DFT results

- SrPbHf₂O₆ [Imm2, No. 44]: MACE-MPA-0 (machine-learned potential) unit cell volume 282.1 Å³, number of formula units Z 2
- Sr₂SnSb₂ [Cmc2₁, No. 36]: r2SCAN meta-GGA cell volume V 698.1 Å³, number of atoms in the cell 20
- WVS₂Se₂ [P3m1, No. 156]: PBE+D3(BJ) volume of the unit cell 218.1 Å³, number of atoms in the cell 12
- WZ gallium arsenide: DFT (PBEsol) unit cell volume (4 atoms) 92.74 Å³
- BaSr2GeBr2 [P-3m1]: r2SCAN+rVV10 unit cell volume (6 atoms) 191.2 Å³
- HfWN2 [P3m1]: DFT (PBEsol) volume of the conventional unit cell 51.63 Å³, number of atoms in the cell 4, volume per atom 12.91 Å³
- Pb3O2 [Pmmn]: r2SCAN+rVV10 conventional cell volume 1759 Å³, number of atoms in the cell 80
- Ba₄Ca₂Si₆O₁₂(CN₂)₃N₂ [P1̄, No. 2]: PBE0 unit-cell volume 526.0 Å³, number of atoms in the cell 35
- Mn7Ir [I4/mmm]: SevenNet-0 (machine-learned potential) conventional cell volume 175.3 Å³, number of formula units Z 2
- beta-lithium phosphate: MACE-MPA-0+D3(BJ) (machine-learned potential) cell volume V 155.6 Å³, number of atoms in the cell 16
- AuBiPI [R3m]: PET-OMat-S (machine-learned potential) (remark: doubtful: it relaxed to a cell whose proportions differ from the given one's by over 8%) unit cell volume (hexagonal axes, 12 atoms) 380.1 Å³
- C₁₁H₁₀O₂ [P1̄, No. 2]: r2SCAN+rVV10 unit cell volume (46 atoms) 414.0 Å³, volume per atom 9.000 Å³
- MgHfO₃ (magnesium hafnate) [R3̄, No. 148]: DFT (PBE) volume of the unit cell (hexagonal axes, 30 atoms) 350.6 Å³
- AuCu₃Sn₄ [P3̄m1, No. 164]: DFT (PBE) unit cell volume (Z = 1) 163.0 Å³
- TaW [P4/nmm]: PET-OMat-S (machine-learned potential) unit cell volume 68.47 Å³, number of atoms in the cell 4
- K₂RuBr₆ [Fm3̄m, No. 225]: DFT (PBEsol) unit-cell volume 1050 Å³, number of formula units Z 4
- 211 MAX phase Ti₂AlC: r2SCAN+SOC volume of the conventional unit cell 110.9 Å³, number of formula units Z 2, volume per atom 13.86 Å³
- β-ferric molybdate: r2SCAN+U unit cell volume 1127 Å³, number of atoms in the cell 68
- Cd₂ZnSe₃ [Cmc2₁, No. 36]: r2SCAN meta-GGA unit cell volume 641.4 Å³, number of formula units Z 4
- ScTc₃C [Pm3̄m, No. 221]: r2SCAN meta-GGA conventional cell volume (5 atoms) 70.15 Å³, volume per atom 14.03 Å³
- Ta₂ZrMoC₄ [Pmmm, No. 47]: r2SCAN meta-GGA unit cell volume 90.66 Å³, number of atoms in the cell 8
- ZrNbZn [I4mm, No. 107]: PET-MAD-S 1.6 (machine-learned potential) unit cell volume 109.6 Å³, number of formula units Z 2
- BaCd₂PAs [P4mm, No. 99]: PET-MAD-S 1.6 (machine-learned potential) cell volume 150.4 Å³, number of formula units Z 1
- TiVCN [P4/mmm]: PET-MAD-S 1.6 (machine-learned potential) conventional cell volume (4 atoms) 37.29 Å³
- MnCr₂VO₈ [Imm2, No. 44]: r2SCAN+U conventional cell volume 229.4 Å³, number of formula units Z 2
- Rb3TaSeTe3 [R3m]: DFT (PBEsol) volume of the unit cell (hexagonal axes, 24 atoms) 960.0 Å³, volume per atom 40.00 Å³
- Nb₈Hf [I4/mmm, No. 139]: GFN1-xTB (tight binding) unit-cell volume 358.7 Å³, number of formula units Z 2, volume per atom 19.93 Å³
- ilmenite-type NaNbO3 [R-3]: PET-OMat-S (machine-learned potential) cell volume V (hexagonal axes, Z = 6) 405.7 Å³
- Sb₃AsO₄F₄ [P1, No. 1]: r2SCAN+D3(BJ) (remark: doubtful: it relaxed to a cell whose proportions differ from the given one's by over 8%) conventional cell volume (Z = 1) 199.2 Å³
- U₂Nb [I4/mmm, No. 139]: optPBE-vdW cell volume 121.8 Å³, number of atoms in the cell 6
- Sr₅In₃ [I4/mcm, No. 140]: r2SCAN meta-GGA cell volume (32 atoms) 1273 Å³
- HfSn₃O₈ [P422, No. 89]: DFT (PBEsol) cell volume 133.3 Å³, number of formula units Z 1